Computed values

formula & space group & system & functional & remark & cleavage energy E$_{cl}$ [J/m²] \\
\hline
InSbTe$_{2}$ & P2$_{1}$/m & ultrathin sheet, 2 layers & rVV10 & - & 0.53 \\
AsP & P2/m & ultrathin sheet, 2 layers & rVV10 & - & 0.45 \\
ScPS$_{4}$ & P$\bar{1}$ & ultrathin sheet, 2 layers & HSE06+D3 & - & 0.20 \\
ordered InSe$_{0.5}$S$_{0.5}$ & Pmn2$_{1}$ & ultrathin sheet, 3 layers & rVV10 & - & 0.32 \\
LaBrI2 & Cmcm & sheet, 2 layers & MACE-MPA-0+D3(BJ) (machine-learned potential) & - & 0.20 \\
V2MoSe6 & C2/m & sheet, 1 layer & r2SCAN+D3(BJ) & - & 0.47 \\
Sn2GeS2Se4 & C2/m & sheet, 2 layers & HSE06+D3 & - & 0.23 \\
ordered Hf$_{0.5}$Zr$_{0.5}$S$_{2}$ & C2/c & ultrathin sheet, 2 layers & rVV10 & - & 0.40 \\
CuP2BiSe6 & R-3 & sheet, 2 layers & rev-vdW-DF2 & - & 0.31 \\
NbMo$_{2}$Se$_{6}$ & Cm & ultrathin sheet, 1 layer & r2SCAN+D3(BJ)-ATM & - & 0.37 \\
ZrSe$_{5}$ & Cmcm & ultrathin sheet, 1 layer & vdW-DF2 & - & 0.22 \\
CrAlSe$_{3}$ & Cmc2$_{1}$ & ultrathin sheet, 1 layer & rVV10 & - & 0.37 \\
InGa$_{5}$Se$_{5}$S & Cm & ultrathin sheet, 2 layers & r2SCAN+D3(BJ)-ATM & - & 0.23 \\
Mo2 Re1 Se8 W1 & Pm, No. 6 & two-dimensional structure, 3 layers & rVV10 & - & 0.52 \\
Ni$_{3}$GaTe$_{2}$ & P6$_{3}$/mmc & ultrathin sheet, 4 layers & r2SCAN+rVV10 & - & 0.47 \\
SrMgBiI & R$\bar{3}$m & ultrathin sheet, 2 layers & DFT-LDA & - & 0.14 \\
ScGe$_{2}$Sb$_{3}$Te$_{8}$ & Cm & ultrathin sheet, 2 layers & r2SCAN+rVV10 & - & 0.35 \\
GeBiGaTe$_{4}$ & C2/m & ultrathin sheet, 2 layers & r2SCAN+rVV10 & doubtful: the cells may differ in a second way, such as a distortion that only some of them made, so their differences needn't come from the stated change & -0.08 \\
TiSn$_{2}$TaS$_{8}$ & P2/m & ultrathin sheet, 1 layer & r2SCAN+D3(BJ) & - & 0.34 \\
WMoS2Se2 & C2/m & sheet, 2 layers & rVV10 & - & 0.46 \\
sodium tin tribromide & Cmc2$_{1}$ & two-dimensional (2D) nanosheet, 1 layer & r2SCAN+rVV10 & - & 0.16 \\
ordered Zr$_{0.25}$Ti$_{0.75}$Se$_{2}$ & R$\bar{3}$m & ultrathin sheet, 2 layers & r2SCAN+D3(BJ) & - & 0.38 \\
V$_{2}$Te$_{3}$ & C2/m & ultrathin sheet, 2 layers & rVV10 & - & 0.46 \\
ZrSn$_{3}$S$_{7}$Se & Pm & ultrathin sheet, 2 layers & rVV10 & - & 0.37 \\